Simulation summary

Task: estimate the r2SCAN+rVV10 result for the (110) face of Y3Co2Ni (P4/mmm) (d_slab = 4.7 Å).
Answer: vacuum work function 2.8 eV

Q: What does r²SCAN give for the (100) face of Mn2Ga2Ge (C2/m) (Ge termination above MnGa)?
A: The vacuum work function is 4.8 eV.

Task: estimate the r²SCAN result for the (10-11) face of La2Pd6Si (R-3m).
Answer: vacuum work function 3.7 eV

Q: What does r²SCAN give for the (001) face of Nd5Ga3 (I4/mcm) (Ga termination above 2 Nd)?
A: The vacuum work function is 4.0 eV.